Calculated properties

At the r²SCAN+U level, KFeO2 (potassium monoferrite) (I-4) shows a volume of the conventional unit cell of 608.8 Å³ and a number of formula units Z of 10. At the MACE-MPA-0 (machine-learned potential) level, Mg4Au4Cd3Ga (P-43m) shows a volume of the conventional unit cell (Z = 1) of 270.7 Å³. At the r2SCAN meta-GGA level, VRuP (Pnma) shows a volume of the conventional unit cell of 159.0 Å³ and a number of formula units Z of 4. According to BEEF-vdW, Fe2O3 (diiron trioxide) (R-3c) (remark: doubtful: the run may have ended in a false, metastable or unconverged electronic or spin state) has a volume of the conventional unit cell (hexagonal axes, 30 atoms) of 268.5 Å³. At the DFT (PBEsol) level, SrAg2SnS3Se (P1) shows a volume of the conventional unit cell of 190.2 Å³, a number of atoms in the cell of 8 and a volume per atom of 23.78 Å³. According to DFT (PBEsol), Rh6PtNi (P-6m2) has a volume of the conventional unit cell of 107.6 Å³ and a number of atoms in the cell of 8. According to r²SCAN+rVV10, Li2CaGeO4 (lithium calcium germanate) (I-42m) has a volume of the conventional unit cell (16 atoms) of 172.5 Å³. According to DFT (PBEsol), IrCu3 (Cmmm) has a volume of the conventional unit cell (8 atoms) of 99.27 Å³ and a volume per atom of 12.41 Å³.